| compound | space group | functional | result |
|---|---|---|---|
| trigonal Cu₃GaS₄ | P3m1, No. 156 | r2SCAN | volume of the unit cell (Z = 1) 142.7 Å³; volume per atom 17.84 Å³ |
| triclinic Th₂PaPt₄ | P1, No. 1 | r2SCAN | volume of the unit cell (14 atoms) 309.3 Å³; volume per atom 22.09 Å³ |
| orthorhombic Ca₂Al₂O₅ | Immm, No. 71 | HSE06 | volume of the unit cell 316.8 Å³; number of atoms in the cell 18; volume per atom 17.60 Å³ |
| L12 PdCu₃ | - | r2SCAN+SOC | volume of the unit cell (Z = 1) 49.55 Å³ |
| L12 ScRh₃ | - | r2SCANh | volume of the unit cell 58.56 Å³; number of atoms in the cell 4 |
| orthorhombic ZnSiAsP | I2₁2₁2₁, No. 24 | r2SCAN | volume of the unit cell 322.2 Å³; number of atoms in the cell 16 |
| monoclinic Y₆P₂Te₃Se | C2/m, No. 12 | r2SCAN+rVV10 | volume of the unit cell 621.6 Å³; number of formula units Z 2 |
| rhombohedral InGa₂BSb₄ | R3m, No. 160 | MACE-MPA-0 (machine-learned potential) | volume of the unit cell (hexagonal axes) 681.5 Å³; number of formula units Z 3; volume per atom 28.39 Å³ |
| rhombohedral Ba₂CaV₂O₈ | R3̄m, No. 166 | r2SCAN | volume of the unit cell (hexagonal axes) 587.0 Å³; number of atoms in the cell 39; volume per atom 15.05 Å³ |
| Ti4Au4Al3Tl | P-43m | PET-OMat-S+D3(BJ) (machine-learned potential) | volume of the unit cell (Z = 1) 227.2 Å³ |
| orthorhombic HfTiSi₂ | Amm2, No. 38 | LDA | volume of the unit cell 122.3 Å³; number of formula units Z 2 |
| monoclinic Ba₆PSe₂I₃ | C2/m, No. 12 | r2SCAN+rVV10 | volume of the unit cell 932.4 Å³; number of formula units Z 2 |
| seifertite (SiO2) | Pbcn | optB86b-vdW+U | volume of the unit cell 93.64 Å³; number of formula units Z 4 |
| tetragonal CdIrZn₂ | I4̄m2, No. 119 | r2SCAN-L | volume of the unit cell 124.0 Å³; number of formula units Z 2 |
| tetragonal NaGaSnS₄ | I4̄, No. 82 | PBEsol | volume of the unit cell 356.6 Å³; number of atoms in the cell 14 |
| InTeS2 | R-3m | PET-OMAD-S (machine-learned potential) | volume of the unit cell (hexagonal axes) 297.0 Å³; number of atoms in the cell 12; volume per atom 24.75 Å³ |